At the r2SCAN+U level, CoPtGa2O6 (I212121, no. 24) shows a net magnetization of 0.00 Bohr magnetons per atom.
According to r2SCAN+rVV10, K6LiCu3Si2As6 (R32, no. 155) has a net magnetization of 0.00 Bohr magnetons per atom.